Task: estimate the r2SCAN+rVV10 result for CdAu$_2$GeTe$_4$ [I-4].
Answer: D$_{calc}$ 7.28 g/cc, signed distance to the hull of all other phases (positive above) 86 meV/atom, cohesive energy per atom 2.98 eV per atom and density of states at the Fermi level 0.04 per eV per atom

Task: estimate the DFT-r2SCAN result for CePdGa6 [P4/mmm].
Answer: D$_{calc}$ 7.37 g/cc, signed distance to the hull of all other phases (positive above) -19 meV/atom, cohesive energy per atom 3.69 eV per atom and density of states at the Fermi level 0.33 per eV per atom

Q: What does DFT-r2SCAN give for Mn$_2$Al [I4/mmm]?
A: The D$_{calc}$ is 5.61 g/cc, the signed distance to the hull of all other phases (positive above) is 38 meV/atom, the cohesive energy per atom is 3.54 eV per atom and the density of states at the Fermi level is 0.77 per eV per atom.

Task: estimate the DFT-r2SCAN result for Ti$_4$Mn$_4$Al [I4mm].
Answer: D$_{calc}$ 5.72 g/cc, cohesive energy per atom 4.11 eV per atom and density of states at the Fermi level 0.65 per eV per atom

Q: What does r2SCAN+rVV10 give for Tl2InTaSe4 [I-42m]?
A: The D$_{calc}$ is 7.04 g/cc, the signed distance to the hull of all other phases (positive above) is 96 meV/atom and the cohesive energy per atom is 3.94 eV per atom.

Task: estimate the DFT-PBEsol result for EuAgGa$_3$ [I4mm] (remark: not the ground state).
Answer: D$_{calc}$ 7.843 g/cc, average nearest-neighbor distance 2.677 Å, lattice parameter a 4.235 Å, c-axis lattice parameter 11.07 Å and average Eu-site bond length (16 nearest neighbors) 3.367 Å

Task: estimate the r2SCAN+rVV10 result for melt-quenched amorphous Ge$_{28}$Se$_{36}$Si$_{36}$ (remark: a learned potential made the glass).
Answer: material density 3.93 g/cc

Task: estimate the DFT-r2SCAN result for Ca$_2$AgTaO$_6$ [P2$_1$/m].
Answer: D$_{calc}$ 5.99 g/cc, signed distance to the hull of all other phases (positive above) 62 meV/atom and cohesive energy per atom 5.68 eV per atom

Q: What does r2SCAN+rVV10 give for amorphous Hf60Sc30Al10 oxynitride with 31% N (remark: a learned potential made the glass)?
A: The material density is 7.662 g/cc, the modulus of elasticity is 154.722 GPa, the mean cationic coordination number ⟨CN⟩ is 5.658, the mean nearest-neighbour bond distance is 2.105 Å and the ΔE$_f$ is -3.036 eV per atom.

Task: estimate the DFT-r2SCAN result for PtSO4 [P42/m].
Answer: D$_{calc}$ 5.86 g/cc, signed distance to the hull of all other phases (positive above) -32 meV/atom and cohesive energy per atom 4.32 eV per atom

Q: What does DFT-r2SCAN give for CuMgOF2 [P1]?
A: The D$_{calc}$ is 4.20 g/cc, the signed distance to the hull of all other phases (positive above) is 163 meV/atom and the cohesive energy per atom is 4.49 eV per atom.

Q: What does r2SCAN+rVV10 give for melt-quenched amorphous In$_{0.87}$Hf$_{0.13}$O$_{1.565}$ (remark: a learned potential made the glass)?
A: The material density is 7.287 g/cc, the modulus of elasticity is 121.586 GPa, the mean cationic coordination number ⟨CN⟩ is 5.791, the mean nearest-neighbour bond distance is 2.156 Å and the ΔE$_f$ is -2.071 eV per atom.

Task: estimate the r2SCAN+rVV10 result for melt-quenched amorphous SiBMgO$_x$N$_y$ (Si:B:Mg = 79:13:8, O:N = 41:59) (remark: a learned potential made the glass).
Answer: material density 2.682 g/cc, modulus of elasticity 160.075 GPa, mean cationic coordination number ⟨CN⟩ 3.903, mean nearest-neighbour bond distance 1.716 Å and ΔE$_f$ -1.715 eV per atom

Task: estimate the DFT-r2SCAN result for LiCr2Te4 [Fd-3m].
Answer: D$_{calc}$ 5.54 g/cc, cohesive energy per atom 3.09 eV per atom and density of states at the Fermi level 0.40 per eV per atom

Task: estimate the DFT-r2SCAN result for V(SH)S [P2$_1$/m].
Answer: D$_{calc}$ 2.80 g/cc, signed distance to the hull of all other phases (positive above) 5 meV/atom and cohesive energy per atom 4.06 eV per atom

Q: What does DFT-r2SCAN give for W$_2$SeS$_3$ [Cmce]?
A: The D$_{calc}$ is 7.59 g/cc, the signed distance to the hull of all other phases (positive above) is 0 meV/atom and the cohesive energy per atom is 5.39 eV per atom.

Q: What does DFT-r2SCAN give for ScNb$_3$C$_4$ [Pm-3m]?
A: The D$_{calc}$ is 6.77 g/cc, the signed distance to the hull of all other phases (positive above) is 20 meV/atom, the cohesive energy per atom is 7.43 eV per atom and the density of states at the Fermi level is 0.29 per eV per atom.

Task: estimate the r2SCAN+rVV10 result for amorphous La62Hf31Si7 oxide (remark: a learned potential made the glass).
Answer: material density 6.960 g/cc, modulus of elasticity 89.426 GPa, mean cationic coordination number ⟨CN⟩ 6.401, mean nearest-neighbour bond distance 2.333 Å and ΔE$_f$ -3.705 eV per atom

Q: What does DFT-r2SCAN give for Co$_2$NiCu$_6$ [P-3m1]?
A: The D$_{calc}$ is 9.20 g/cc, the signed distance to the hull of all other phases (positive above) is 46 meV/atom, the cohesive energy per atom is 4.12 eV per atom and the density of states at the Fermi level is 0.49 per eV per atom.

Q: What does r2SCAN+rVV10 give for cesium magnesium triiodide [P6$_3$/mmc]?
A: The D$_{calc}$ is 4.46 g/cc, the signed distance to the hull of all other phases (positive above) is -17 meV/atom and the cohesive energy per atom is 2.87 eV per atom.

Q: What does r2SCAN+U give for chromium(IV) oxide [I-42d]?
A: The D$_{calc}$ is 2.78 g/cc, the signed distance to the hull of all other phases (positive above) is 274 meV/atom and the density of states at the Fermi level is 0.06 per eV per atom.
Measurements on CrO2 (P42/mnm) find a density of 4.8 g/cm³ (powder).

Task: estimate the r2SCAN+rVV10 result for GdSeI [Pmmn].
Answer: D$_{calc}$ 5.59 g/cc, signed distance to the hull of all other phases (positive above) 7 meV/atom and cohesive energy per atom 4.72 eV per atom

Task: estimate the DFT-r2SCAN result for scheelite zirconium orthogermanate.
Answer: D$_{calc}$ 6.00 g/cc, signed distance to the hull of all other phases (positive above) -12 meV/atom and cohesive energy per atom 6.26 eV per atom

Q: What does r2SCAN+rVV10 give for half-Heusler HfPtSn?
A: The D$_{calc}$ is 12.93 g/cc and the cohesive energy per atom is 6.51 eV per atom.